Ge(SO3)(SeO3) (P213), As_Se
functional: derived from HSE06, and from the study of a defect (r²SCAN+rVV10, against HSE06's band edges, with one trapped carrier's self-interaction removed)
distance from the dopant's acceptor transition level to the nearer of the VBM and CBM: 2.34 eV